Compound & Space group & System & Functional & Result \\
\hline
La$_4$Y$_{11}$S$_{22}$ & C2/m & - & r²SCAN & 44 component of the elastic stiffness tensor in Voigt notation 36.4 GPa; 55 component of the elastic stiffness tensor in Voigt notation 29.5 GPa; 66 component of the elastic stiffness tensor in Voigt notation 33.9 GPa; 15 component of the elastic stiffness tensor in Voigt notation 3.7 GPa; 25 component of the elastic stiffness tensor in Voigt notation -3.0 GPa; 35 component of the elastic stiffness tensor in Voigt notation -1.9 GPa \\
Ru$_7$Co & Fm-3m & +1.6% biaxial strain parallel to (001) & PBEsol & volume per atom 13.2 Å^3/atom \\
SrLa$_2$Se$_2$F$_4$ & I4/mmm & - & r²SCAN+SOC & volume per atom 19.2 Å^3/atom \\
hexagonal gadolinia & P-3m1 & at a temperature of 300 K & r²SCAN & size of cubic forces relative to harmonic forces in per cent for classical thermal motion 15; four-phonon percentage of the total scattering rate of heat-carrying phonons 13; percentage of lattice thermal conductivity from wave-like tunnelling 5 \\
Ba$_2$RhNi & R3m & neutral $\mathrm{Ni_{Rh}}$, supercell of 28 atoms & PBEsol & density of states within about 0.4 eV of the Fermi energy 0.858 states/eV per atom; spin polarisation near the Fermi level 0.16 %; net magnetic moment of the simulation cell (spin only) 3.421 μ_B; largest atomic spin magnetic moment 0.074 μ_B \\
SrRh$_2$P$_4$ & I4/mmm & - & r²SCAN & 11 component of the elastic stiffness tensor in Voigt notation 211 GPa; 12 component of the elastic stiffness tensor in Voigt notation 87.0 GPa; 13 component of the elastic stiffness tensor in Voigt notation 72.3 GPa; 33 component of the elastic stiffness tensor in Voigt notation 239 GPa; 44 component of the elastic stiffness tensor in Voigt notation 50.1 GPa; 66 component of the elastic stiffness tensor in Voigt notation 39.3 GPa \\
MnGa$_2$ & P4/mmm & - & r²SCAN & mean Bader charge on manganese atoms 0.14 e; mean Bader charge on gallium atoms -0.07 e \\
B4PAs2Sb & R3m & (11-20) surface, 6.8 Å film & HSE06 & calculated band gap 1.08 eV \\
TiRuAl & Amm2 & uniaxial [001] strain of +3%, laterally clamped & r²SCAN+rVV10 & density of states within about 0.4 eV of the Fermi energy 0.917 states/eV per atom \\
SrWN$_3$ & P1 & at a temperature of 300 K & r²SCAN & ω at 50% κ$_{ph}$ accumulation 64 1/cm; ω at 90% κ$_{ph}$ accumulation 143 1/cm \\
Ho$_3$Ir$_2$Ge$_3$ & Cmcm & - & r²SCAN & Drude plasma energy ħΩ_p 3.06 eV; rms electron group velocity at E$_F$ 4.50 ×10⁵ m/s; electrical resistivity times electron MFP 25.4 ×10⁻¹⁶ Ω m²; lowest plasma frequency ω$_p$ 2.42 eV; largest principal plasma frequency 4.01 eV; electrical resistivity times electron mean free path (ρ·λ) for transport along the best axis 17.0 ×10⁻¹⁶ Ω m² \\
Mo$_2$Pd$_6$Ag & P-6m2 & - & r²SCAN & colour parameter L* 83; CIE 1976 a* coordinate 0.00; CIE b* 0.00; C* 1 \\